Simulation summary

monoclinic Cs2BiInF6 (C2/m) | DFT-r2SCAN | conventional cell volume (Z = 4): 965.2 Å³
monoclinic Sn5GeSi3C (Cm) | SOGGA | conventional cell volume: 486.2 Å³ | number of formula units Z: 2 | volume per atom: 24.31 Å³
In6N2P3As (P3m1) | PET-MAD-S 1.6 (machine-learned potential) | conventional cell volume: 268.9 Å³ | number of formula units Z: 1
rhombohedral HgBe4STe4 (R3m) | DFT-r2SCAN | conventional cell volume (hexagonal axes): 695.9 Å³ | number of formula units Z: 3
tetragonal Mg2PdIn2 (I4/mmm) | DFT-r2SCAN | conventional cell volume (10 atoms): 206.3 Å³
monoclinic InSnBr2F (P21/m) | r2SCAN+rVV10 | conventional cell volume (10 atoms): 273.6 Å³
trigonal Sr3WCr2MnCu2 (P-3m1) | DFT-r2SCAN | conventional cell volume (Z = 4): 951.1 Å³
2H-tin disulfide (P-3m1) | PBE+D3(BJ) | conventional cell volume (Z = 1): 67.55 Å³